SrP2 (space group P21/c) / r²SCAN / static permittivity: 15